First-principles data

Within r²SCAN, Pt6CoHf in #123 is found to have a magnitude of the spin contribution to the cobalt magnetic moment in the presence of SOC of 2.38 Bohr magnetons, a magnitude of the spin contribution to the platinum magnetic moment in the presence of SOC of 0.15 Bohr magnetons and a net spin moment with SOC of 3.16 μB per formula unit.
Electrons in NiW2B2 in #71 was studied in r2SCAN+SOC (remark: The undoped crystal's own electrons and holes change the coefficient by 10 μV/K or more up to 10²¹ per cm³ at 300 K, up to 10²¹ at 600 K and up to 10²¹ at 900 K, and the second set's often at heavier doping and lower temperature too. Those values, of which some even have their sign reversed, hang on the overlap, and on giving electrons and holes the same relaxation time. r2SCAN can close a real gap. HSE06 gives these bands no gap), where its S at carrier concentration 1e+18 cm⁻³ and T = 600 K equals 14 μV/K, its S at carrier concentration 1e+19 cm⁻³ and T = 600 K equals 14 μV/K, its S at carrier concentration 1e+20 cm⁻³ and T = 600 K equals 12 μV/K and its S at carrier concentration 1e+21 cm⁻³ and T = 600 K equals -3 μV/K.
SrBa2 in #164 was studied in r²SCAN, where its incompressibility equals 9 GPa.
the P-3m1 HfTe2(0001)/Pnma SnSe(100) interface was studied in r2SCAN+rVV10 (remark: this method failed a lab check: work of separation), where its work per unit area to separate the interface into two free surfaces equals 0.32 J/m^2.
the P63/mmc Mg(0001)/P6/mmm AlB2(0001) interface was studied in r2SCAN+rVV10, where its work per unit area to separate the interface into two free surfaces equals 2.71 J/m^2, its closest atomic contact across the interface equals 2.42 Å and its contact potential difference Φ(Mg) − Φ(AlB2) equals -2.19 eV.
Within r2SCAN+rVV10, RhAuF6 in #12 is found to have an electric field gradient V_zz at Rh of 7.31 ×10²¹ V/m² and an EFG asymmetry (Rh) of 0.92.
Rb2U2HfTe6 in C2/m was studied in r2SCAN+rVV10, where its uranium site moment equals 2.70 Bohr magnetons and its hafnium site moment equals 0.13 Bohr magnetons.
AlFrO2 in #227 was studied in r2SCAN shifted to the HSE06 gap, where its direct absorption edge (α = 10 μm⁻¹) equals 7.05 eV, its linear absorption coefficient (direct transitions, 589 nm) equals 0.00 per μm and its ideal solar conversion efficiency of a 0.5 micron thick PV cell without phonon-assisted absorption equals 0.0 %.